Computed values

We ran r²SCAN on a neutral O-site vacancy (site 1 of 3) in langasite-type Ba3Fe3Si2TaO14 (46-atom supercell, elemental reference states) (remark: not the ground state) and found that its formation energy is 5.8 eV.
We ran r²SCAN on a neutral Ag vacancy in Ag3VO4 (C2/c) (site 4a at 0 0 0, Ag-rich) and found that its formation energy is 0.7 eV.
When a neutral O interstitial in monoclinic InGa2P3 (P2, No. 3) (24-atom supercell, elemental reference states) is calculated with r2SCAN+rVV10, the formation energy is -1.5 eV.
When a neutral Mo-on-Cr antisite defect in cubic NbMoCr4 (F-43m, No. 216) (24-atom supercell, elemental reference states) is calculated with r2SCAN+rVV10, the formation energy is 0.3 eV.